compound & space group & system & functional & remark & result & experiment \\
\hline
Ga2ZnAu2Ca & P-3m1 & - & DFT-r2SCAN & - & formation enthalpy -0.47 eV per atom & - \\
TbMoO4Cl & C2/m & - & r2SCAN+rVV10 & - & elastic shear modulus 21 GPa; tensile modulus 58 GPa & - \\
CuPtGaO4 & Imma & holes & HSE06+SOC & - & S at carrier concentration 1e+18 cm⁻³ and T = 300 K 706 μV/K; S at carrier concentration 1e+19 cm⁻³ and T = 300 K 508 μV/K; S at carrier concentration 1e+20 cm⁻³ and T = 300 K 314 μV/K; S at carrier concentration 1e+21 cm⁻³ and T = 300 K 148 μV/K & - \\
2H beta-gallium selenide & - & - & HSE06+SOC & - & ratio of a-axis electrical conductivity to relaxation time at 900 K without doping 6.4e-05 ×10¹⁸ per Ω m s; σ_c/τ (undoped, 900 K) 0.00012 ×10¹⁸ per Ω m s & - \\
Cd2Cu2SSe3 & Cmmm & - & r2SCAN-L & doubtful: it includes the strain energy of another functional's geometry & formation enthalpy -0.25 eV per atom & - \\
pyroxmangite (MnSiO3) & P-1 & - & r2SCAN+U & - & stiffness matrix element C44 55.4 GPa; stiffness matrix element C55 43.6 GPa; stiffness matrix element C66 41.8 GPa; stiffness matrix element C14 8.4 GPa; stiffness matrix element C15 10.3 GPa; stiffness matrix element C16 10.9 GPa & - \\
Hg3Sb2BrCl & P1 & - & HSE06+D3(BJ) & - & average electron effective mass 0.12 m₀ & - \\
a-Ge46Se36As18 & - & - & r2SCAN+rVV10 & a learned potential made the glass & mass per unit volume 4.78 g/cm³ & - \\
AlInSb2 & P-4m2 & point defect O_Sb, under the most favorable growth conditions for the defect & r2SCAN+rVV10 with HSE06 band edges & - & defect formation energy at the valence band maximum (q = +1) 2.82 eV; defect formation energy at the valence band maximum (q = -1) 3.35 eV; defect formation energy at the valence band maximum (q = -2) 4.81 eV; defect formation energy at the valence band maximum (q = -3) 6.22 eV & - \\
Ba2GaSi3 & Fmmm & - & DFT-r2SCAN & - & N_5d(E_F) of Ba in states/(eV·Ba atom) 0.61; N_4s(E_F) of Ga in states/(eV·Ga atom) 0.084; N_4p(E_F) of Ga in states/(eV·Ga atom) 0.25; N_3p(E_F) of Si in states/(eV·Si atom) 0.22 & - \\
Ta2TlRb3S2Br10 & Pmm2 & - & PET-MAD-S 1.6 (machine-learned potential) & - & formation enthalpy -1.51 eV per atom & - \\
Al3Fe4V2 & P-3m1 & - & r2SCAN+SOC & - & orbital moment μ_L of V for spins parallel to the a axis -0.002 Bohr magnetons & - \\
DyRbSe2 & R-3m & - & the study of doping limits (r2SCAN+rVV10, against HSE06's band edges) & - & p-type doping limit relative to the valence band maximum -0.45 eV; n-type dopability limit below the conduction-band minimum (CBM) -0.94 eV & - \\
film of cubic SnTe (100) on orthorhombic perovskite BaTiO3 (100) & - & - & r2SCAN+rVV10 & - & separation work 0.60 J m-2; shortest interatomic distance across the interface 2.04 angstrom; dipole potential step across the interface 2.28 eV & - \\
CdGeAsP(010) & Cc & terminated by P over Ge & DFT-r2SCAN & - & E_surf 0.64 J m-2 & - \\
Al2Si2O7 & C2/c & - & DFT-HSE06 & - & ε_inf 2.66; refraction index 1.63; optical anisotropy Δn 0.015; normal-incidence reflectance below the band gap 0.058; high-frequency polarizability α_∞ 9.84 Å³ per formula unit & Al2Si2O7 (high-pressure phase): refractive index 1.757 (at 589 nm, mean index, synthesised above about 100 kbar, possible OH content) \\